Simulation summary

formula; theory; remark; vibrational entropy at 300 K [k_B per atom]; zero-point energy [meV/atom]
melt-quenched amorphous Si-Al-O-N (cation ratio Si:Al = 64:36, N/(N+O) = 0.55); r²SCAN+rVV10; a learned potential made the glass; 1.40; 104
melt-quenched amorphous tin indium zinc oxide (Sn0.57In0.35Zn0.08O1.745); r²SCAN+rVV10; a learned potential made the glass; 2.53; 65.2
amorphous Fe60Al19B14Si7; r²SCAN; a learned potential made the glass; 2.92; 49.9
amorphous Fe63B22Zr15; r²SCAN; a learned potential made the glass; 3.10; 48.0
melt-quenched amorphous SnO2/ZnO-doped In2O3 (16.5 mol% SnO2 and 3.1 mol% ZnO); r²SCAN+rVV10; a learned potential made the glass; 2.68; 60.5
melt-quenched amorphous Al0.67Hf0.17La0.16Ox; r²SCAN+rVV10; a learned potential made the glass; 2.02; 80.4
melt-quenched amorphous Ge–Se–S (47 at.% Ge, 21 at.% Se and 32 at.% S); r²SCAN+rVV10; a learned potential made the glass; 4.28; 32.9
a-W–Zr (71 at.% W and 29 at.% Zr); r²SCAN; "a learned potential made the glass; some cells are partly ordered"; 4.61; 25.4
melt-quenched amorphous Sn0.65Si0.25In0.1Ox; r²SCAN+rVV10; a learned potential made the glass; 2.23; 77.0
melt-quenched amorphous In–As–Se (16 at.% In, 7 at.% As and 77 at.% Se); r²SCAN+rVV10; a learned potential made the glass; 5.20; 23.9
amorphous Zr57Ta43 oxide; r²SCAN+rVV10; a learned potential made the glass; 2.32; 70.3
amorphous Al43Na29Si28 oxide; r²SCAN+rVV10; a learned potential made the glass; 2.01; 87.7
melt-quenched amorphous In0.7Ge0.24Zr0.06Ox; r²SCAN+rVV10; a learned potential made the glass; 2.56; 65.7
melt-quenched amorphous Ge–As–Se (30 at.% Ge, 25 at.% As and 45 at.% Se); r²SCAN+rVV10; a learned potential made the glass; 4.68; 28.2
a-Ta–Mo–Ni (52 at.% Ta, 38 at.% Mo and 10 at.% Ni); r²SCAN; "a learned potential made the glass; some cells are partly ordered"; 4.45; 27.1
a-Mo–Ge (79 at.% Mo and 21 at.% Ge); r²SCAN; "a learned potential made the glass; some cells are partly ordered"; 3.98; 31.6
melt-quenched amorphous Sb–Te–Se (18 at.% Sb, 31 at.% Te and 51 at.% Se); r²SCAN+rVV10; a learned potential made the glass; 5.69; 20.1
melt-quenched amorphous C:H (19 at.% H, density 2.482 g/cm³); r²SCAN+rVV10; a learned potential made the glass; 0.516; 197
melt-quenched amorphous B–C (68 at.% B and 32 at.% C, density 1.972 g/cm³); r²SCAN+rVV10; a learned potential made the glass; 0.920; 127
melt-quenched amorphous Si0.831C0.169:H (29 at.% H, density 2.250 g/cm³); r²SCAN+rVV10; "a learned potential made the glass; the alloy has partly unmixed"; 1.78; 131
melt-quenched amorphous Al0.6Si0.4Ox; r²SCAN+rVV10; a learned potential made the glass; 1.62; 97.0
melt-quenched amorphous Ti0.62Nb0.23La0.1Zr0.05Ox; r²SCAN+rVV10; a learned potential made the glass; 2.21; 72.0
amorphous Fe55B32W13; r²SCAN; a learned potential made the glass; 2.78; 55.7
melt-quenched amorphous Ge–As–S (26 at.% Ge, 39 at.% As and 35 at.% S); r²SCAN+rVV10; a learned potential made the glass; 4.05; 35.4